First-principles data

arsenopyrite-type IrN2
functional: DFT-r2SCAN
Frohlich mass (hole): 0.48 m₀
electron effective mass in the Fröhlich model: 2.0 m₀

cassiterite (SnO2)
functional: DFT-r2SCAN
Frohlich mass (hole): 1.5 m₀
electron effective mass in the Fröhlich model: 0.22 m₀